Task: estimate the PET-MAD-S 1.6 (machine-learned potential) result for Ta2Mo4B3C (space group Amm2, No. 38) (remark: doubtful: the cell and its end members may not have kept one structure).
Answer: enthalpy of mixing ΔH_mix from the P4/mbm end members TaMo2B2 and TaMo2C2 29.63 meV per atom